Computed values

Formula, Space group, System, Theory, Result
orthorhombic Mg₂N₃Ta, #36, -, r2SCAN meta-GGA, calculated bandgap 3.42 eV
LiMgPtGe, F-43m, -, r2SCAN meta-GGA, density of states at the Fermi energy including spin-orbit interaction 0.28 per eV per atom
orthorhombic B₂CaS₄, #66, p-type carriers, r2SCAN + spin-orbit coupling, thermoelectric power at 900 K and a carrier density of 1e+18 cm⁻³ 709 uV/K; thermoelectric power at 900 K and a carrier density of 1e+19 cm⁻³ 511 uV/K; thermoelectric power at 900 K and a carrier density of 1e+20 cm⁻³ 314 uV/K; thermoelectric power at 900 K and a carrier density of 1e+21 cm⁻³ 133 uV/K
Hg0.0625Mg0.9375S/MgS on GaAs(110), -, -, HSE06 + spin-orbit coupling, conduction band step from the first layer to the second layer 0.472 eV; valence band step from the second layer to the first layer 0.268 eV; calculated band gap E_g of the first layer 3.79 eV; calculated band gap E_g of the second layer 4.53 eV